| compound | space group | method | spin polarization at E_F [%] |
|---|---|---|---|
| orthorhombic Sc6Ir5Pd | Cmmm | DFT (r2SCAN) | 14 |